Calculated properties

According to the static χ⁽²⁾, static, by perturbation theory, KGa2I3Br4 (P-1) has a maximum static nonlinear optical coefficient d over all directions for parallel polarisations of 0.00 pm/V and a static powder SHG coefficient of 0.00 pm/V.